First-principles data

1. Al4Rh5Mn (space group P4/mmm, #123): r2SCAN shear modulus G 115 GPa, elastic modulus 290 GPa, Poisson's ratio (μ) 0.26, density ρ 8.40 g cm⁻³, bulk modulus under hydrostatic loading 205 GPa, elastic anisotropy index Aᵁ 0.01
2. YCaAsS (space group R3m, #160): PET-OMat-S (machine-learned potential) polycrystalline shear modulus in the Voigt-Reuss-Hill approximation 41.38 GPa, Young's modulus (Voigt–Reuss–Hill average) 101.0 GPa, elastic stiffness coefficient c11 115.4 GPa, elastic stiffness coefficient c12 33.43 GPa, elastic stiffness coefficient c13 35.16 GPa, elastic stiffness coefficient c33 103.8 GPa
3. ZnAuZr (space group P-6m2, #187): r2SCAN EFG Vzz (Zr) -2.16 ×10²¹ V/m², ηQ(Zr) 0.00, Zr quadrupolar coupling constant CQ (absolute value) 9.19 MHz, highest nuclear quadrupole resonance frequency of zirconium 2.76 MHz, EFG Vzz (Zn) 7.94 ×10²¹ V/m², ηQ(Zn) 0.00
4. AgSrSF (space group P4/nmm, #129): r2SCAN static relative permittivity 21.3
5. Lu7CsSe11 (space group Cmce, #64): AM05 formation energy per atom -1.77 eV/atom
6. In16Mn7CdO32 (space group P-43m, #215), temperature: 300, grain: 50, mass of: Cd, mass: 54.9: Boltzmann equation in r2SCAN+U, with Cd's mass set to 54.9 mean phonon Γ/ω at 300 K (r2SCAN+U BTE, atomic mass of one species altered) 1.40 %, four-phonon scattering fraction for heat-carrying phonons at 300 K (BTE, r2SCAN+U, one element's mass changed) 4.2 %, mean free path above which phonons carry half of the heat at 300 K (Boltzmann transport equation, r²SCAN+U, altered mass for one element) 272.3 nm
7. PbK2TeO6 (space group R3, #146): r2SCAN average Bader volume per K atom 19.2 Å³, average Bader volume per Pb atom 14.8 Å³, average Bader volume per Te atom 9.0 Å³, average Bader volume per O atom 16.4 Å³
8. Gd5Si3C (space group P6_3/mcm, #193): r2SCAN shortest Gd–C distance 2.50 Å, shortest Gd–Si distance 3.05 Å